Mn5PtSn2 (space group P-4m2)
functional: DFT-r2SCAN
total magnetic moment per formula unit: 10.6 μ_B